First-principles data

When Pt4Al3Ga in Im-3m is calculated with vdW-DF3-opt2, the unit cell volume is 234.1 Å³ and the number of formula units Z is 2.

We ran r2SCAN meta-GGA on SrCa2Ti2O7 in No. 36 and found that its unit cell volume (48 atoms) is 586.6 Å³.

We ran PET-OMat-S (machine-learned potential) on Zn2MnO3 in No. 164 and found that its unit cell volume is 63.83 Å³ and its number of atoms in the cell is 6.

When KHPo in No. 6 is calculated with r2SCAN+rVV10, the unit cell volume is 180.8 Å³ and the number of atoms in the cell is 6.

We ran EAM (force field) on MoPt2Cu in No. 123 and found that its unit cell volume (Z = 1) is 57.28 Å³.

When NaAg3RuO5 in No. 12 is calculated with r2SCAN meta-GGA, the unit cell volume is 558.8 Å³, the number of formula units Z is 4 and the volume per atom is 13.97 Å³.

We ran r2SCAN meta-GGA on CuAgAuZn3 in No. 11 and found that its unit cell volume (12 atoms) is 178.9 Å³.

When EuY4S5 in R-3m is calculated with r2SCAN meta-GGA, the unit cell volume (hexagonal axes, Z = 3) is 652.8 Å³.